cesium silver fluoride (CsAgF6) (R-3, no. 148) was studied in r2SCAN+rVV10, where its cell volume (hexagonal axes, Z = 3) equals 397.9 Å³.
Ba1 F1 In1 Te2 (P4/mmm, no. 123) was studied in DFT (r2SCAN), where its volume of the conventional unit cell (5 atoms) equals 150.7 Å³.
Be1 Ga2 Ge1 N4 (I-42m, no. 121) was studied in r2SCAN+rVV10, where its unit cell volume equals 163.5 Å³ and its number of formula units Z equals 2.
hafnium silver germanide (HfAgGe2) (P4/nmm, no. 129) was studied in BEEF-vdW, where its volume of the conventional unit cell (8 atoms) equals 146.2 Å³ and its volume per atom equals 18.27 Å³.
Within DFT (r2SCAN), CsAg3Se2 (C2/m) is found to have a unit cell volume of 634.6 Å³ and a number of atoms in the cell of 24.
Li1 Mn2 N1 Se1 (P4/mmm, no. 123) was studied in DFT (r2SCAN), where its volume of the conventional unit cell (5 atoms) equals 69.35 Å³.
half-Heusler HfPtSn was studied in DFT (r2SCAN), where its volume of the unit cell (12 atoms) equals 255.4 Å³.
Within DFT (r2SCAN), mercury indium oxide (Hg4In2O7) (P63/mmc, no. 194) is found to have a unit cell volume (Z = 2) of 414.7 Å³.
Within PET-OMat-S (machine-learned potential), CdIn4P4Se (R3m) is found to have a volume of the conventional unit cell (hexagonal axes, 30 atoms) of 812.4 Å³.
Al1 As2 Ga2 Sb1 (P3m1, no. 156) was studied in DFT-PBE, where its unit cell volume (Z = 1) equals 155.3 Å³ and its volume per atom equals 25.88 Å³.
Within PET-OMAD-S+D3(BJ) (machine-learned potential), zinc-blende InP (F-43m) is found to have a unit-cell volume (8 atoms) of 197.5 Å³.
lanthanum oxytelluride (La2O2Te) (P-3m1, no. 164) was studied in DFT (r2SCAN), where its volume of the unit cell equals 113.3 Å³, its number of atoms in the cell equals 5 and its volume per atom equals 22.66 Å³.
Within DFT (r2SCAN), potassium diiodoaurate (KAuI2) (P63/mmc, no. 194) is found to have a cell volume (Z = 2) of 438.4 Å³ and a volume per atom of 54.80 Å³.
Within DFT (r2SCAN), zinc nitride (ZnN6) (C2, no. 5) is found to have a unit cell volume of 390.4 Å³ and a number of atoms in the cell of 28.
Within revPBE+D3, rhenium tetraboride (ReB4) (P63/mmc, no. 194) is found to have a volume of the unit cell (Z = 2) of 78.20 Å³.
S1 Se5 Sn3 (P3m1, no. 156) was studied in PBE+D3(BJ), where its unit-cell volume (Z = 1) equals 225.5 Å³ and its volume per atom equals 25.06 Å³.
niobium oxide arsenate (NbAsO5) (P4/nmm, no. 129) was studied in MACE-MPA-0+D3(BJ) (machine-learned potential), where its volume of the conventional unit cell equals 188.9 Å³ and its number of formula units Z equals 2.
the Ti-Nb compound TiNb (Cmmm, no. 65) was studied in SevenNet-0 (machine-learned potential), where its unit cell volume equals 70.76 Å³ and its number of atoms in the cell equals 4.
Within PET-MAD-S 1.6 (machine-learned potential), cesium rubidium cadmium antimonide (CsRbCd2Sb2) (P4mm, no. 99) is found to have a cell volume V (6 atoms) of 214.2 Å³.
the W-Ta compound W7Ta (C2/m, no. 12) was studied in SevenNet-0 (machine-learned potential), where its unit cell volume equals 262.8 Å³ and its number of atoms in the cell equals 16.
CuPt-ordered InGaAs2 was studied in DFT (r2SCAN), where its volume of the conventional unit cell (hexagonal axes) equals 307.4 Å³ and its number of atoms in the cell equals 12.
the Ta-V-W compound Ta3VW2 (P4/mmm, no. 123) was studied in DFT (r2SCAN), where its unit cell volume equals 100.0 Å³ and its number of atoms in the cell equals 6.
hafnia (HfO2) (P42/nmc, no. 137) was studied in DFT (r2SCAN), where its unit cell volume (Z = 2) equals 66.56 Å³.
AgCOBr (Pmn21) was studied in rVV10, where its volume of the conventional unit cell equals 179.2 Å³ and its number of formula units Z equals 2.